monoclinic lanthanum manganese titanium sulfide (La2MnTiS6) (space group P21/c)
functional: r2SCAN
hole effective mass at 9° from the c axis: 2.1 m₀
hole effective mass along the b axis: 3.6 m₀
hole effective mass at 9° from the a* axis: 4.5 m₀

hexagonal lithium barium phosphide (LiBaP) (space group P-6m2)
functional: r2SCAN+rVV10 shifted to the HSE06 gap
long-wavelength limit of the optical refractive index n∞: 2.78
electronic part of the relative permittivity (εel): 7.75
refractive index at a wavelength of 589 nm: 3.32
long-wavelength birefringence: 0.340
birefringence at 589 nm: 0.138
direct absorption edge (α = 1 μm⁻¹): 1.38 eV